Simulation summary

## intermetallic NbFePt₆ (P4/mmm)
r2SCAN meta-GGA results
largest spin moment within a sphere: 3.58 μB

## cesium uranium neptunium selenide Cs₂UNp₂Se₆ (C2/m)
r²SCAN+rVV10 results
largest spin moment within a sphere: 3.67 μB

## intermetallic VCrPd₁₄ (P4/mmm)
r2SCAN meta-GGA results
largest spin moment within a sphere: 3.23 μB

## copper titanium oxide Cu₂Ti₃O₈ (C2/m)
r2SCAN meta-GGA results
largest spin moment within a sphere: 0.66 μB